Compound  Symmetry  Case  Method  Remark  E_form [eV/atom]
ordered TiGe₁.₅Si₀.₅  Amm2, No. 38  -  r2SCAN  -  -0.43
Al2 Mg1 Pd1 Pt2 Zr3  Amm2, No. 38  -  r2SCAN  -  -0.93
LaBiGeN2O2  P3m1  -  r2SCAN  -  -1.06
Fe5Ni4Si3  Imm2  Imm2 order with 67% unlike pairs  HSE06  doubtful: it includes the strain energy of another functional's geometry  -0.33
Mn3 Mo1 Nb1 P5  P-6m2, No. 187  -  r²SCAN+rVV10  -  -0.71
Fe2 Ge1 O5  Pbam, No. 55  -  r²SCAN+U  -  -1.72
N2 Ta1 Y1  R-3m, No. 166  -  r2SCAN  -  -1.55
Pd2 Pt5 Rh1  Fmmm, No. 69  -  r2SCAN  -  -0.03
C₂₈H₂₂Cl₄O₄  P-1, No. 2  -  r²SCAN+rVV10  -  -0.17
As1 Ga3 In1 N3  Pm, No. 6  -  LDA  doubtful: it includes the strain energy of another functional's geometry  -0.37
Cu1 Ge2 Ta1  P4/nmm, No. 129  -  r2SCAN  -  -0.16
As7 Bi1 Cu23 Ga1 S32  Cm, No. 8  -  r²SCANh  -  -0.31